DFT results

## orthorhombic Ge1 Rh5 Ta2 (Pbam, #55)
revTPSS results
volume of the conventional unit cell (16 atoms): 230.9 Å³

## cubic Ag26 F27 Li1 (Fm-3m, #225)
DFT (r2SCAN) results
volume of the conventional unit cell: 3160 Å³
number of atoms in the cell: 216

## orthorhombic Mo1 Si2 (Pnma, #62)
DFT (r2SCAN) results
volume of the conventional unit cell (Z = 4): 169.0 Å³

## W (I4/mmm)
DFT (PBE) results
volume of the conventional unit cell (2 atoms): 32.98 Å³

## cubic Au1 Be2 (Fd-3m, #227)
hybrid DFT (HSE06) results
volume of the conventional unit cell (Z = 8): 261.8 Å³
volume per atom: 10.91 Å³

## hexagonal Ge1 Pt1 U1 (P-62m, #189)
PET-OMat-S (machine-learned potential) results
volume of the conventional unit cell (Z = 3): 178.9 Å³

## monoclinic Ba1 Bi1 F7 Zn1 (P21/c, #14)
DFT (r2SCAN) results
volume of the conventional unit cell: 592.4 Å³
number of formula units Z: 4

## monoclinic C1 Ge2 Si2 Sn1 (Cm, #8)
DFT (PBE) results
volume of the conventional unit cell (Z = 2): 232.4 Å³